DFT results

r2SCAN+rVV10 gives SrLu₂O₂F₄ (#164) an energy relative to competing phases of 45 meV per atom.

DFT-r2SCAN gives cubic ScN a ρ of 4.30 g cm⁻³ and a cohesive energy of 6.59 eV per atom. In experiments on ScN (Fm-3m), the density is 4.298 g/cm³ (X-ray) and the cohesive energy is 6.7 eV per atom (rock-salt).